First-principles data

r²SCAN predicts that the Mg-Ru-Sn compound MgRuSn2 in Cmcm has a formation energy relative to the convex hull of 16 meV atom⁻¹, an E_coh per atom of 3.82 eV/atom, a DOS at the Fermi level of 0.24 per eV per atom, an unenhanced Sommerfeld coefficient γ of 2.24 mJ/(mol K²), a theoretical density of 7.59 g/cm³ and a spin-orbit-corrected formation energy per atom of -0.185 eV/atom.
r²SCAN gives Sr2Pd3AlGe4 in P-4m2 a formation energy relative to the convex hull of 69 meV atom⁻¹, an E_coh per atom of 4.16 eV/atom, a DOS at the Fermi level of 0.41 per eV per atom, an unenhanced Sommerfeld coefficient γ of 9.6 mJ/(mol K²) and a theoretical density of 6.77 g/cm³.